Computed values

[r2SCAN+rVV10] monoclinic ScTaO4(110) grown on tetragonal AlInAs2(100) [zincblende (110)]: separation work = 0.91 J/m^2, d_min (film–substrate) = 1.82 Å, interface dipole = -1.31 eV
[r2SCAN+rVV10] cubic NdS(100) grown on monoclinic La2SiO5(010) (remark: this method failed a lab check: work of separation): separation work = 0.79 J/m^2
[r2SCAN+rVV10] cubic AgI(100) grown on orthorhombic Te2SO7(010): separation work = 0.365 J/m^2, d_min (film–substrate) = 2.59 Å, interface dipole = 0.436 eV
[r2SCAN+rVV10] trigonal CaO2H2(0001) grown on cubic CaTe(100): separation work = 0.37 J/m^2, d_min (film–substrate) = 2.40 Å, interface dipole = -1.86 eV
[r2SCAN+rVV10] trigonal Si3N4(10-10) grown on orthorhombic YCrO3(001): separation work = 4.32 J/m^2, d_min (film–substrate) = 1.67 Å, interface dipole = 3.25 eV
[r2SCAN+rVV10] LiCl(001) (rock salt structure)–Al(111) interface (remark: this method failed a lab check: a work of adhesion's change between two substrates): ideal work of separation (W_sep) = 0.26 J/m^2, work of adhesion W_ad (at most 2γ_metal) = 0.26 J/m^2, Young contact angle θ_Y = 138 degrees
[r2SCAN+rVV10] triclinic HfZrO4(001) [baddeleyite (001)] grown on cubic ZrO2(110): separation work = 2.12 J/m^2, d_min (film–substrate) = 1.94 Å, interface dipole = 1.71 eV
[r2SCAN+rVV10] orthorhombic Te2SO7(010) grown on trigonal BaMg2Sb2(10-11): separation work = 0.248 J/m^2, d_min (film–substrate) = 2.05 Å, interface dipole = 0.780 eV
[r2SCAN+rVV10] R-3m Bi3Se4(0001) on P63/mmc Ho(0001): separation work = 2.99 J/m^2, d_min (film–substrate) = 2.72 Å, contact potential = 1.58 eV
[r2SCAN+rVV10] Pm-3m ScPt(110) on Pnma GeSe(100) (remark: this method failed a lab check: work of separation): separation work = 1.52 J/m^2
[r2SCAN+rVV10] orthorhombic Co2Si(001) grown on monoclinic TiS3(001) (remark: this method failed a lab check: work of separation): separation work = 1.85 J/m^2
[r2SCAN+rVV10] tetragonal Sr3SiO5(110) grown on hexagonal WS2(0001): separation work = 0.36 J/m^2, d_min (film–substrate) = 2.87 Å, interface dipole = -0.64 eV